First-principles data

Crystal  Space group  Functional  Result
ScCoCl6  C2  r2SCAN+U+rVV10  energy above hull (E_hull) 69 meV per atom; ρ_calc 2.87 g cm⁻³
Ta2Mg2O7  P-1  r2SCAN  energy above hull (E_hull) 41 meV per atom; E_coh per atom 6.65 eV per atom; ρ_calc 6.27 g cm⁻³; DFT+SOC formation energy -3.077 eV per atom
SnSiTe3  C2/m  r2SCAN+rVV10  energy above hull (E_hull) 92 meV per atom; E_coh per atom 3.26 eV per atom; ρ_calc 5.20 g cm⁻³; DFT+SOC formation energy -0.091 eV per atom
InMgAgSe3  Cm  r2SCAN+rVV10  energy above hull (E_hull) 26 meV per atom; E_coh per atom 3.42 eV per atom; ρ_calc 4.94 g cm⁻³
MnYRbTe3  Cmcm  r2SCAN+rVV10  energy above hull (E_hull) 0.0 meV per atom; E_coh per atom 4.00 eV per atom; ρ_calc 4.94 g cm⁻³; DFT+SOC formation energy -1.303 eV per atom
AlAg3F6  Fm-3m  r2SCAN  energy above hull (E_hull) 96 meV per atom; E_coh per atom 3.92 eV per atom; ρ_calc 5.57 g cm⁻³
CuRbPS4  I4/mcm  r2SCAN+rVV10  energy above hull (E_hull) 30 meV per atom; E_coh per atom 3.62 eV per atom; ρ_calc 2.59 g cm⁻³
C14H10O4S2  C2/c  r2SCAN+rVV10  energy above hull (E_hull) 175 meV per atom; E_coh per atom 5.23 eV per atom; ρ_calc 1.65 g cm⁻³
InSe2O5F  C222_1  r2SCAN  energy above hull (E_hull) 0.0 meV per atom; E_coh per atom 3.79 eV per atom; ρ_calc 4.64 g cm⁻³
C12H6F2N2O2  P-1  r2SCAN+rVV10  energy above hull (E_hull) 323 meV per atom; E_coh per atom 5.43 eV per atom; ρ_calc 1.71 g cm⁻³
Mo2InNaO8  P-1  r2SCAN  energy above hull (E_hull) 0.0 meV per atom; E_coh per atom 5.23 eV per atom; ρ_calc 4.03 g cm⁻³
InPbCsCl6  P312  r2SCAN+rVV10  energy above hull (E_hull) 67 meV per atom; E_coh per atom 3.24 eV per atom; ρ_calc 3.44 g cm⁻³; DFT+SOC formation energy -1.609 eV per atom
K3HSe  Pm-3m  r2SCAN+rVV10  energy above hull (E_hull) 17 meV per atom; E_coh per atom 2.44 eV per atom; ρ_calc 2.48 g cm⁻³
Fe2Si3  P-4c2  r2SCAN  energy above hull (E_hull) 106 meV per atom; E_coh per atom 4.84 eV per atom; ρ_calc 5.55 g cm⁻³
SnZn2Se4  P-42m  r2SCAN+rVV10  energy above hull (E_hull) 30 meV per atom; E_coh per atom 3.15 eV per atom; ρ_calc 5.36 g cm⁻³; DFT+SOC formation energy -0.631 eV per atom
Ac2FeCrO6  P4/mmm  r2SCAN+U  energy above hull (E_hull) 13 meV per atom; ρ_calc 8.79 g cm⁻³; DFT+SOC formation energy -3.005 eV per atom